First-principles data

formula, symmetry, method, remark, result
HgCd2Te3, Cc, HSE06+D3, -, magnetic moment per formula unit 0.00 μB
LaI9, R-3c, r2SCAN+rVV10, -, net magnetic moment per formula unit 0.00 μB
LaScNi4, F-43m, GGA-PBEsol, -, total spin moment 0.00 μB per formula unit
ZnBeTe2, Pmn21, r2SCAN+rVV10, -, magnetic moment 0.00 μB/formula unit
CaC2, P3_121, r2SCAN meta-GGA, -, net magnetic moment per formula unit 0.00 μB
ReRu2B3, I4_1md, r2SCAN meta-GGA, -, total magnetic moment per formula unit 0.00 μB
AgAlSnSe4, I-4, r2SCAN meta-GGA, -, total magnetic moment per formula unit 0.00 μB
BaZn2Al2N4, P4/m, r2SCAN meta-GGA, -, magnetic moment 0.00 μB/formula unit
MgBeH4, C222_1, r2SCANh, -, net magnetic moment 0.00 μB per formula unit
U2Pd2Sn, P4/mbm, DFT-LDA, other calculations of this phase find no net moment, net moment 3.94 μB/formula unit
VSi2O6, C2, r2SCAN+U, the magnetic order is undecided, magnetic moment 1.00 μB/formula unit
Ni3InSn2, P6/mmm, r2SCAN meta-GGA, -, total spin moment 0.00 μB per formula unit
CuMnHfS4, Imma, r2SCAN meta-GGA, the magnetic order is undecided, total spin moment 0.00 μB per formula unit
Ba7W4O19, C2/m, r2SCANh, -, total spin moment 0.00 μB per formula unit
ZrAu2Al2, Pbcm, r2SCAN meta-GGA, -, total spin moment 0.00 μB per formula unit
MnInAlS4, I-4, r2SCAN meta-GGA, -, net magnetic moment 0.00 μB per formula unit
Fe2Co3Pt2Ni, I-4m2, r2SCAN meta-GGA, another spin order may be lower, magnetic moment per formula unit 12.92 μB
Hf4N5H2, P-3m1, GGA-PBEsol, -, total spin moment per formula unit 0.00 μB
FeCo2Ni, P4/mmm, GGA-PBEsol, -, net moment per formula unit 6.41 μB
Zr2VAl3, P6_3/mmc, r2SCAN meta-GGA, -, total spin moment per formula unit 2.05 μB
KLi2NbO4, Cc, r2SCANh, -, magnetic moment 0.00 μB/formula unit
BaGa2O4, Pna2_1, r2SCANh, -, total spin moment 0.00 μB per formula unit
Mn2N, Pnnm, WC, another spin order may be lower, total spin moment 4.30 μB/formula unit
MnIr5, P2/m, GGA-PBEsol, doubtful: it relaxed to a cell whose proportions differ from the given one's by over 8%; other calculations of this phase find no net moment, net moment per formula unit 1.67 μB
Ta3Cr2NbC6, Pmm2, DFT-LDA, doubtful; another spin order may be lower, net moment 3.95 μB per formula unit
Fe2RuNi2Cu, C2, HSE06 hybrid DFT, another spin order may be lower, magnetic moment 6.93 μB/formula unit
Sr2ScMnO5F, Pmmm, HSEsol, not the ground state, net moment 3.08 μB/formula unit
Hf3Pd4Al, P4/mmm, r2SCAN meta-GGA, -, net magnetic moment 0.00 μB per formula unit
La2TbAu2As4, P4/nmm, r2SCAN meta-GGA, 4f moments left out, net magnetic moment per formula unit 0.00 μB
TaTiCrRu, P4mm, DFT-LDA, -, net magnetic moment 0.06 μB/formula unit
LuAuSn, F-43m, r2SCAN meta-GGA, -, total spin moment per formula unit 0.00 μB
KSrLaWO6, P4_2/nnm, r2SCAN meta-GGA, -, total magnetic moment per formula unit 0.00 μB